Calculated properties

CuMgZn in Imma was studied in r²SCAN, where its cell volume (12 atoms) equals 178.0 Å³ and its volume per atom equals 14.83 Å³.
Within r²SCAN, F6NbZn in P21/c is found to have a unit cell volume of 225.3 Å³, a number of formula units Z of 2 and a volume per atom of 14.08 Å³.
Within HSEsol, Al6Ba16CuNbS40Sb8 in P1 is found to have a volume of the unit cell of 1894 Å³, a number of formula units Z of 1 and a volume per atom of 26.31 Å³.
Within r²SCAN, CuTi in P-6m2 is found to have a conventional cell volume (Z = 1) of 28.40 Å³.